Simulation summary

Formula; Space group; Method; Result
orthorhombic KCN; Pmmn; DFT (r2SCAN); lowest zone-center optical phonon frequency (negative if imaginary) 52.90 1/cm
hexagonal CaPtIn; P-62m; DFT (r2SCAN); "hyperbolic bandwidth 0.00 eV; mean imaginary part of the interband dielectric function from 800 to 2500 nm 38"
monoclinic ordered La3BiTe1.5S0.5; C2/m; r2SCAN+rVV10; cell volume per atom 33 A^3/atom
Mo0.5W0.5S2 on WSi2N4; -; r2SCAN+rVV10; "E_bind 20.44 meV Å⁻²; interlayer distance 3.324 Å; interfacial dipole step ΔV 0.128 eV"